Computed values

We ran DFT (r2SCAN) on NaOH·3H$_2$O [Cm, no. 8] and found that its unit cell volume is 200.6 Å³ and its number of atoms in the cell is 24. When Ga5P3As2 [I-4m2] is calculated with GFN1-xTB (tight binding), the unit cell volume is 460.8 Å³ and the number of formula units Z is 2. When Cu$_4$Si$_2$SeS$_5$ [Cm, no. 8] is calculated with PET-OMAD-S (machine-learned potential), the unit cell volume is 421.7 Å³ and the number of formula units Z is 2. When zincblende InN is calculated with PET-OMat-S (machine-learned potential), the unit cell volume (8 atoms) is 128.8 Å³ and the volume per atom is 16.11 Å³. We ran DFT (r2SCAN) on LiBa$_2$RuO$_6$ [Fm$\bar{3}$m, no. 225] and found that its unit cell volume is 523.8 Å³, its number of formula units Z is 4 and its volume per atom is 13.10 Å³. We ran PET-OMat-S (machine-learned potential) on L12 YPt3 [Pm-3m] and found that its unit cell volume is 69.95 Å³ and its number of atoms in the cell is 4. When Ta3ZrW2C3 [P3m1] is calculated with r2SCAN+rVV10, the unit cell volume is 123.5 Å³ and the number of atoms in the cell is 9. We ran DFT (r2SCAN) on YAu$_2$Si$_2$ [I4/mmm, no. 139] and found that its unit cell volume is 183.7 Å³, its number of atoms in the cell is 10 and its volume per atom is 18.37 Å³. We ran LAK on Al$_3$As$_2$Sb [C222, no. 21] and found that its unit cell volume (24 atoms) is 619.5 Å³. When SrIrZn2 [R3m] is calculated with HSE12s, the unit cell volume (hexagonal axes, 12 atoms) is 271.0 Å³ and the volume per atom is 22.58 Å³. We ran PET-OMAD-S (machine-learned potential) on KLiTe [P4/nmm] and found that its unit cell volume is 174.1 Å³ and its number of formula units Z is 2. When Cd2Hg2SSe2Te [C2] is calculated with N12, the unit cell volume is 470.5 Å³ and the number of formula units Z is 2. When CaBi$_2$ZrO$_6$ [R$\bar{3}$, no. 148] is calculated with DFT (PBEsol), the unit cell volume (hexagonal axes) is 452.7 Å³ and the number of formula units Z is 3. We ran DFT (r2SCAN) on Li$_2$PbMg$_3$O$_6$ [C2/m, no. 12] and found that its unit cell volume is 237.4 Å³ and its number of formula units Z is 2. When Ti$_2$W [C2/m, no. 12] is calculated with DFT (PBEsol), the unit cell volume is 193.7 Å³ and the number of formula units Z is 4. We ran hybrid DFT (HSE06) on Hf$_3$ZrN$_4$ [Cmmm, no. 65] and found that its unit cell volume (16 atoms) is 186.2 Å³. When Y$_2$ScGaN$_4$ [R$\bar{3}$m, no. 166] is calculated with DFT (PBEsol), the unit cell volume (hexagonal axes) is 294.3 Å³ and the number of atoms in the cell is 24. When RbNaZn$_2$P$_2$ [P4mm, no. 99] is calculated with DFT (r2SCAN), the unit cell volume is 136.9 Å³ and the number of atoms in the cell is 6. When NbTiCr$_2$N$_2$ [P4mm, no. 99] is calculated with DFT (PBE), the unit cell volume (Z = 1) is 65.01 Å³. We ran DFT (PBEsol) on Hf$_2$Au [I4/mmm, no. 139] and found that its unit cell volume (6 atoms) is 119.0 Å³ and its volume per atom is 19.83 Å³. When RbPb$_2$Br$_5$ [I4/mcm, no. 140] is calculated with r2SCAN+D3, the unit cell volume (32 atoms) is 1027 Å³. We ran DFT (PBEsol) on Fe$_6$Al$_5$Ge [Cmmm, no. 65] and found that its unit cell volume is 275.2 Å³ and its number of atoms in the cell is 24. When Nb$_6$V$_7$ [R$\bar{3}$m, no. 166] is calculated with DFT (PBE), the unit cell volume (hexagonal axes) is 618.5 Å³ and the number of formula units Z is 3. When Sr3STe2 [C2/m] is calculated with DFT (r2SCAN), the unit cell volume (12 atoms) is 408.8 Å³ and the volume per atom is 34.06 Å³. When HfTaSi$_4$ [Amm2, no. 38] is calculated with DFT (PBEsol), the unit cell volume (12 atoms) is 184.0 Å³. We ran hybrid DFT (HSE06) on LaIrGa$_3$ [I4mm, no. 107] and found that its unit cell volume (Z = 2) is 200.4 Å³. We ran DFT (PBE) on ZnO [P63mc] and found that its unit cell volume is 98.55 Å³ and its number of formula units Z is 4. When YAg$_2$ [I4/mmm, no. 139] is calculated with DFT (r2SCAN), the unit cell volume is 127.3 Å³ and the number of atoms in the cell is 6. We ran rev-vdW-DF2 on NaCl [Cmcm, no. 63] and found that its unit cell volume is 181.7 Å³, its number of atoms in the cell is 8 and its volume per atom is 22.71 Å³. We ran BEEF-vdW on TaCu2 [I4/mmm] and found that its unit cell volume is 86.04 Å³ and its number of formula units Z is 2. We ran r2SCAN+U on CoGeO$_3$ [C2/c, no. 15] and found that its unit cell volume (Z = 8) is 443.6 Å³ and its volume per atom is 11.09 Å³. When SiTe [Imma, no. 74] is calculated with DFT (LDA), the unit cell volume (8 atoms) is 239.6 Å³.